DFT results

Formula & Space group & Theory & Remark & Result \\
\hline
Fe$_{2}$PtNi & Pmmm, No. 47 & EAM (force field) & - & volume of the unit cell 47.30 Å³; number of formula units Z 1 \\
ZrMgSi & P$\bar{6}$m2, No. 187 & PET-OMAD-S (machine-learned potential) & doubtful: it relaxed to a cell whose proportions differ from the given one's by over 8% & unit cell volume (Z = 1) 53.60 Å³; volume per atom 17.87 Å³ \\
GeV$_{2}$O$_{4}$ & Fd$\bar{3}$m, No. 227 & r²SCAN+U & - & unit cell volume 598.6 Å³; number of atoms in the cell 56 \\
Ag$_{2}$Mg$_{2}$Fe(PO$_{4}$)$_{3}$ & C2/c, No. 15 & r²SCAN+U & - & unit cell volume 876.8 Å³; number of formula units Z 4 \\
ScNi5 & P6/mmm & MACE-MPA-0 (machine-learned potential) & - & conventional cell volume 77.59 Å³; number of formula units Z 1 \\
Ba$_{4}$Ag$_{3}$In & Pmm2, No. 25 & r²SCAN & - & unit cell volume (8 atoms) 301.0 Å³ \\
sodium niobate & R3c, No. 161 & PET-OMat-S+D3(BJ) (machine-learned potential) & - & cell volume V (hexagonal axes) 367.4 Å³; number of atoms in the cell 30 \\
Be$_{2}$Si$_{2}$P$_{3}$Sb & C2, No. 5 & PBEsol+SOC & - & volume of the unit cell 290.0 Å³; number of atoms in the cell 16 \\
calcium cyanamide & R$\bar{3}$m, No. 166 & vdW-DF3-opt1 & - & conventional cell volume (hexagonal axes, Z = 3) 170.0 Å³ \\
ZrSnSe$_{2}$Te$_{2}$ & P3m1, No. 156 & SCAN+rVV10 & - & volume of the conventional unit cell (Z = 1) 174.0 Å³ \\
Ta$_{4}$SnB$_{4}$ & Immm, No. 71 & r²SCAN & - & unit cell volume 462.6 Å³; number of atoms in the cell 36; volume per atom 12.85 Å³ \\
Ti$_{3}$VN & Pm$\bar{3}$m, No. 221 & r²SCAN & - & unit cell volume 69.60 Å³; number of atoms in the cell 5; volume per atom 13.92 Å³ \\
VZnGa & P6$_{3}$/mmc, No. 194 & GGA-PBEsol & - & volume of the conventional unit cell 82.94 Å³; number of atoms in the cell 6; volume per atom 13.82 Å³ \\
InGaV2O8 & C2/m & r²SCAN & - & unit cell volume 299.1 Å³; number of formula units Z 2; volume per atom 12.46 Å³ \\
TaW$_{2}$ & P6$_{3}$/mmc, No. 194 & r²SCAN & - & volume of the conventional unit cell 207.9 Å³; number of formula units Z 4 \\
InAlAsSb & Pmm2, No. 25 & PET-MAD-S 1.6 (machine-learned potential) & - & cell volume 114.7 Å³; number of formula units Z 1 \\
Zr2MoAg & P4/mmm & r²SCAN & - & unit cell volume 77.75 Å³; number of atoms in the cell 4 \\
Ru$_{5}$Ni$_{3}$ & C2/m, No. 12 & MACE-MPA-0 (machine-learned potential) & - & conventional cell volume 205.9 Å³; number of formula units Z 2; volume per atom 12.87 Å³ \\
TeSe$_{2}$ & P4$_{1}$2$_{1}$2, No. 92 & r²SCAN & - & unit-cell volume (Z = 4) 382.7 Å³ \\
Mn$_{2}$OsSi & F$\bar{4}$3m, No. 216 & OFR2 & - & volume of the conventional unit cell (16 atoms) 190.0 Å³; volume per atom 11.87 Å³ \\
TiSiC$_{2}$ & P3m1, No. 156 & MACE-MPA-0 (machine-learned potential) & - & cell volume (8 atoms) 95.19 Å³; volume per atom 11.90 Å³ \\
SnSi$_{3}$ & C2/m, No. 12 & GGA-PBEsol & - & unit cell volume 371.3 Å³; number of formula units Z 4 \\
Na$_{4}$MoO$_{5}$ & F$\bar{4}$3m, No. 216 & r²SCAN & - & volume of the unit cell 785.6 Å³; number of atoms in the cell 40; volume per atom 19.64 Å³ \\
Na$_{2}$CaZnBi$_{2}$ & Pmc2$_{1}$, No. 26 & r²SCAN+rVV10 & - & unit cell volume 329.6 Å³; number of atoms in the cell 12 \\